Computed values

Within r²SCAN+rVV10, AgSbH2F8 (P-1) is found to have a formation energy from the elements of -2.02 eV per atom.